* K₂RhS₂ (Immm): DFT (r2SCAN) largest spin moment within a sphere 0.48 μB
* rhombohedral Bi (R-3m): r2SCAN+rVV10 highest phonon frequency 122 cm-1, mean phonon frequency 72 cm-1, Debye temperature of the mean phonon frequency 138 K, widest phonon gap 19 cm-1, zero point energy 13.4 meV/atom, isochoric specific heat at 298 K 0.118 J/(g K) [observed: Debye temperature 119 K (rhombohedral)]
* Ag₃Al₅ (C2/m): DFT (r2SCAN) elastic constant (C11) 163 GPa, elastic constant (C12) 64.7 GPa, elastic constant (C13) 71.0 GPa, elastic constant (C22) 135 GPa, elastic constant (C23) 86.5 GPa, elastic constant (C33) 144 GPa
* KPtAtO₆ (P312): DFT (r2SCAN) electrons per atom (filled shells, O 2p) 4.8, band centre from the valence band top (filled shells, O 2p) -2.83 eV
* manganese ditelluride (MnTe₂) (Cmcm), neutral antisite tellurium on the manganese sublattice (TeMn), 24-atom cell: HISS net spin moment of the cell 3.144 μB, largest spin moment on one atom 4.264 μB
* clinosafflorite (cobalt diarsenide): DFT (r2SCAN) shear modulus (Hill average) 104.2 GPa, Young's modulus (Hill average) 251.3 GPa, Poisson's ratio (Hill average) 0.207, longitudinal speed of sound in a polycrystal 6.109 km/s, transverse speed of sound in a polycrystal 3.715 km/s
* NH₄PbCl₃ (Pna2₁), no spin: r2SCAN+rVV10 formation energy -0.94 eV/atom
* KRbAsOF₅ (Imm2): DFT (LDA) theoretical band gap 3.07 eV
* Sr₈AuP₅ (I4̄): r2SCAN+rVV10 electron density of states mass 6.8 m_e, effective density of conduction states at 300 K 4.4e+20 per cm³, distance to the next conduction band 0.10 eV, hole mass 1.7 m_e, hole density of states mass 3.4 m_e, effective density of valence states at 300 K 1.6e+20 per cm³
* Cu2MoBr6 (R-3), -1.2% biaxial strain in the (0001) plane: HSE06+D3(BJ) magnetic moment 0.22 μB/atom
* Sc2TeO6 (P42/mnm): DFT (r2SCAN) energy above hull 11 meV/atom, cohesive energy 5.73 eV/atom, density 4.90 g/cm³, formation energy with spin-orbit coupling -2.677 eV/atom
* Ta₂Pd₅Pt₅ (C2/m): DFT (r2SCAN) permittivity at 633 nm (ε1) 1.3, permittivity at 633 nm (ε2) 34